orthorhombic vanadium(III) phosphate [Cmcm, No. 63] was studied in r2SCAN+U shifted to the HSE06 gap, where its long-wavelength index of refraction equals 1.84, its optical dielectric constant equals 3.39, its index of refraction n for 589 nm light equals 1.88, its double refraction at long wavelengths equals 0.178, its optical birefringence at 589 nm equals 0.209 and its Abbe no. equals 28.

Within r2SCAN shifted to the HSE06 gap, Mg3HgS4 [P-43m] is found to have a long-wavelength index of refraction of 2.14, an optical dielectric constant of 4.60, an index of refraction n for 589 nm light of 2.26, an Abbe no. of 12, a direct absorption edge (α = 1 μm⁻¹) of 2.99 eV and a calculated E_onset − Eg of 0.01 eV.

Within r2SCAN+rVV10 shifted to the HSE06 gap, ordered CsI0.75Br0.25 [Cmmm, No. 65] is found to have a long-wavelength index of refraction of 1.68, an optical dielectric constant of 2.83, an index of refraction n for 589 nm light of 1.71, a double refraction at long wavelengths of 0.001, an optical birefringence at 589 nm of 0.001 and an Abbe no. of 29.

Within r2SCAN shifted to the HSE06 gap with spin–orbit coupling, BiCaO2I [Cmcm, No. 63] is found to have a long-wavelength index of refraction of 2.22, an optical dielectric constant of 4.91, an index of refraction n for 589 nm light of 2.31, a double refraction at long wavelengths of 0.114, an optical birefringence at 589 nm of 0.132 and an Abbe no. of 17.

PtCeCl6 [C2/m, No. 12] was studied in r2SCAN shifted to the HSE06 gap with spin–orbit coupling, where its long-wavelength index of refraction equals 2.19, its optical dielectric constant equals 4.79, its index of refraction n for 589 nm light equals 2.75, its double refraction at long wavelengths equals 0.421, its optical birefringence at 589 nm equals 1.427 and its direct absorption edge (α = 1 μm⁻¹) equals 1.73 eV.

ordered NaI0.5Cl0.5 [R-3m, No. 166] was studied in r2SCAN+rVV10 shifted to the HSE06 gap, where its long-wavelength index of refraction equals 1.75, its optical dielectric constant equals 3.06, its index of refraction n for 589 nm light equals 1.78, its double refraction at long wavelengths equals 0.001, its optical birefringence at 589 nm equals 0.001 and its Abbe no. equals 31.

SnAgSeF [P4/nmm, No. 129] was studied in r2SCAN shifted to the HSE06 gap, where its long-wavelength index of refraction equals 3.12, its optical dielectric constant equals 9.72, its index of refraction n for 589 nm light equals 4.49, its double refraction at long wavelengths equals 0.413, its optical birefringence at 589 nm equals 1.787 and its direct absorption edge (α = 1 μm⁻¹) equals 1.99 eV.

Fe5W(PO4)6 [P1] was studied in r2SCAN+U shifted to the HSE06 gap, where its long-wavelength index of refraction equals 1.86, its optical dielectric constant equals 3.46, its index of refraction n for 589 nm light equals 1.98, its double refraction at long wavelengths equals 0.044, its optical birefringence at 589 nm equals 0.134 and its direct absorption edge (α = 1 μm⁻¹) equals 1.95 eV.

ordered Cs0.5Na0.5AgI2 [I222, No. 23] was studied in r2SCAN+rVV10 shifted to the HSE06 gap, where its long-wavelength index of refraction equals 1.95, its optical dielectric constant equals 3.79, its index of refraction n for 589 nm light equals 2.02, its double refraction at long wavelengths equals 0.125, its optical birefringence at 589 nm equals 0.140 and its Abbe no. equals 17.

BaPdI4O12 [P1, No. 1] was studied in r2SCAN shifted to the HSE06 gap, where its long-wavelength index of refraction equals 1.96, its optical dielectric constant equals 3.85, its index of refraction n for 589 nm light equals 2.01, its double refraction at long wavelengths equals 0.170, its optical birefringence at 589 nm equals 0.190 and its Abbe no. equals 27.

RbNa2TaSe4 [I-42m] was studied in r2SCAN+rVV10 shifted to the HSE06 gap, where its long-wavelength index of refraction equals 2.14, its optical dielectric constant equals 4.60, its index of refraction n for 589 nm light equals 2.30, its double refraction at long wavelengths equals 0.029, its optical birefringence at 589 nm equals 0.028 and its Abbe no. equals 8.1.

Within r2SCAN shifted to the HSE06 gap, NaCu2O2 [Pnma] is found to have a long-wavelength index of refraction of 2.23, an optical dielectric constant of 4.97, an index of refraction n for 589 nm light of 2.39, a double refraction at long wavelengths of 0.402, an optical birefringence at 589 nm of 0.567 and a direct absorption edge (α = 1 μm⁻¹) of 2.78 eV.

Within r2SCAN shifted to the HSE06 gap, K4H3F [Pm-3m, No. 221] is found to have a long-wavelength index of refraction of 1.54, an optical dielectric constant of 2.36, an index of refraction n for 589 nm light of 1.57, an Abbe no. of 24, a direct absorption edge (α = 1 μm⁻¹) of 4.56 eV and a calculated E_onset − Eg of 0.02 eV.

Within r2SCAN+rVV10 shifted to the HSE06 gap, C7H5CuN5O3 [P-1, No. 2] is found to have a long-wavelength index of refraction of 1.73, an optical dielectric constant of 3.00, an index of refraction n for 589 nm light of 1.76, a double refraction at long wavelengths of 0.518, an optical birefringence at 589 nm of 0.553 and an Abbe no. of 35.

Within r2SCAN+rVV10 shifted to the HSE06 gap, EuNaFr2Br6 [Fm-3m, No. 225] is found to have a long-wavelength index of refraction of 1.85, an optical dielectric constant of 3.44, an index of refraction n for 589 nm light of 2.04, a direct absorption edge (α = 1 μm⁻¹) of 1.65 eV, a calculated E_onset − Eg of 0.06 eV and a direct absorption edge (α = 10 μm⁻¹) of 2.16 eV.

Within r2SCAN+U shifted to the HSE06 gap, Cr2La2RaO7 [I4/mmm, No. 139] is found to have a long-wavelength index of refraction of 2.14, an optical dielectric constant of 4.59, an index of refraction n for 589 nm light of 2.19, a double refraction at long wavelengths of 0.053, an optical birefringence at 589 nm of 0.059 and an Abbe no. of 32.

Within r2SCAN shifted to the HSE06 gap, LiInSe2O8 [C2/m, No. 12] is found to have a long-wavelength index of refraction of 1.76, an optical dielectric constant of 3.10, an index of refraction n for 589 nm light of 1.78, a double refraction at long wavelengths of 0.044, an optical birefringence at 589 nm of 0.045 and an Abbe no. of 45.

Within r2SCAN+rVV10 shifted to the HSE06 gap, CdRb2SiTe4 [I-42m, No. 121] is found to have a long-wavelength index of refraction of 2.47, an optical dielectric constant of 6.10, an index of refraction n for 589 nm light of 2.71, a double refraction at long wavelengths of 0.246, an optical birefringence at 589 nm of 0.308 and a direct absorption edge (α = 1 μm⁻¹) of 2.53 eV.

Tl3Zn2MnF9 [P-3m1] was studied in r2SCAN+U shifted to the HSE06 gap, where its long-wavelength index of refraction equals 1.80, its optical dielectric constant equals 3.22, its index of refraction n for 589 nm light equals 1.83, its double refraction at long wavelengths equals 0.000, its optical birefringence at 589 nm equals 0.000 and its Abbe no. equals 37.

Er2TeSe2 [Immm, No. 71] was studied in r2SCAN+rVV10 shifted to the HSE06 gap, where its long-wavelength index of refraction equals 2.63, its optical dielectric constant equals 6.92, its index of refraction n for 589 nm light equals 2.94, its double refraction at long wavelengths equals 0.188, its optical birefringence at 589 nm equals 0.318 and its direct absorption edge (α = 1 μm⁻¹) equals 2.59 eV.

Within r2SCAN shifted to the HSE06 gap, Ag3SO4F [P-43m, No. 215] is found to have a long-wavelength index of refraction of 1.80, an optical dielectric constant of 3.23, an index of refraction n for 589 nm light of 1.83, an Abbe no. of 38, a direct absorption edge (α = 1 μm⁻¹) of 3.85 eV and a calculated E_onset − Eg of 1.26 eV.

Al2Sr3O5Cl2 [P2_12_12_1, No. 19] was studied in r2SCAN shifted to the HSE06 gap, where its long-wavelength index of refraction equals 1.70, its optical dielectric constant equals 2.88, its index of refraction n for 589 nm light equals 1.72, its double refraction at long wavelengths equals 0.001, its optical birefringence at 589 nm equals 0.001 and its Abbe no. equals 53.

C18H24CuN12O10V2 [P-1, No. 2] was studied in r2SCAN+rVV10 shifted to the HSE06 gap, where its long-wavelength index of refraction equals 1.70, its optical dielectric constant equals 2.89, its index of refraction n for 589 nm light equals 1.73, its double refraction at long wavelengths equals 0.050, its optical birefringence at 589 nm equals 0.055 and its Abbe no. equals 41.

Within r2SCAN shifted to the HSE06 gap, WNa5O4N [Cmc2_1, No. 36] is found to have a long-wavelength index of refraction of 1.80, an optical dielectric constant of 3.23, an index of refraction n for 589 nm light of 1.84, a double refraction at long wavelengths of 0.076, an optical birefringence at 589 nm of 0.078 and an Abbe no. of 27.